Computed values

[r²SCAN+rVV10] CaHf3N4 [Pm-3m]: γ (most stable face and termination) = 1.41 J/m², Φ (lowest-energy face, lowest-energy termination) = 2.03 eV
[r2SCAN] Sc2RuSi2 [C2/m]: γ (most stable face and termination) = 1.30 J/m², Φ (lowest-energy face, lowest-energy termination) = 3.24 eV
[r2SCAN] Ti5PtB8 [P-6m2], element: Pt: γ (most stable face and termination) = 1.80 J/m², Φ (lowest-energy face, lowest-energy termination) = 4.29 eV, top-view Pt coverage of the most stable facet = 98 %